First-principles data

DFT-PBEsol gives strontium zinc oxide (space group R-3m, #166) (+2% biaxial strain in the (10-10) plane, other dimensions held) a lowest optical phonon at the zone centre (negative if imaginary) of 111.8 cm⁻¹, a mean electronic relative permittivity of 3.397 and a long-wavelength refractive index (mean over directions) of 1.843.

r2SCAN+rVV10 gives Ag1 Ba2 Bi4 Rh3 (space group P-4m2, #115) a permittivity at 633 nm (ε1) of -3.1 and a permittivity at 633 nm (ε2) of 9.0.

DFT (r2SCAN) gives Au6 Ca1 In2 (space group C2/m, #12) an interband ε2 (3 eV) of 7.6 and an interband ε2 (5 eV) of 4.7.

DFT (r2SCAN) predicts that Ce1 H4 Ir1 (space group C2/c, #15) has an energy above hull of 9 meV/atom, a cohesive energy of 4.01 eV/atom, a density of 8.66 g/cm³ and a formation energy with spin-orbit coupling of -0.593 eV/atom.

DFT-PBEsol gives Au3 Ni1 (space group P4/mmm, #123) (-4.5% biaxial strain in the (001) plane) a lowest optical phonon at the zone centre (negative if imaginary) of 55.75 cm⁻¹.

HSE06 + spin-orbit coupling predicts that tungsten dinitride (space group Fd-3m, #227) has a undoped Seebeck coefficient with scattering by density of states (900 K) of -710 μV/K.

OFR2 gives Al6 Cu1 Ru2 (space group C2/c, #15) (-1.5% uniaxial strain along [010], other dimensions held) a computed band gap of 0.00 eV.

DFT (r2SCAN) gives Al1 Sn2 Y2 (space group P4/mbm, #127) a computed band gap of 0.00 eV.

DFT (r2SCAN) gives Ag4 Al9 Ba1 (space group I4/mcm, #140) a width of hyperbolic range of 0.00 eV and a mean interband ε2 from 800 to 2500 nm of 64.

hybrid DFT (HSE06) gives Nb2 Ni1 Se6 (space group C2/m, #12) a computed band gap of 0.00 eV.

r2SCAN + spin-orbit coupling predicts that electrons in ZnBeS2 (space group P-4m2) has a highest power factor over relaxation time (300 K) of 8.4 ×10¹⁰ W/(m K² s), a highest power factor over relaxation time (600 K) of 27 ×10¹⁰ W/(m K² s) and a highest power factor over relaxation time (900 K) of 54 ×10¹⁰ W/(m K² s).

r2SCAN+U gives Hf2 Mo1 O6 (space group P-1, #2) an elastic constant (C45) of -3.5 GPa, an elastic constant (C46) of -0.5 GPa and an elastic constant (C56) of -13.7 GPa.

DFT (r2SCAN) predicts that C1 Nb6 P2 (space group C2/m, #12) has a permittivity at 633 nm (ε1) of 2.0 and a permittivity at 633 nm (ε2) of 26.

r2SCAN+rVV10 gives PtSeS (space group P21/m) a rms displacement at 298 K (S, a) of 0.105 Å, a rms displacement at 298 K (S, b) of 0.075 Å and a rms displacement at 298 K (S, c) of 0.078 Å.

r2SCAN+rVV10 gives P4/nmm LiOH(001) on Pnma Sr2Ge(100) a work of separation of 0.712 J/m², a shortest distance across of 2.50 Å and an interface dipole of -1.71 eV.

r2SCAN+rVV10 gives Ce1 Ni4 Zn1 (space group P-6m2, #187) an energy of formation of -0.29 eV per atom.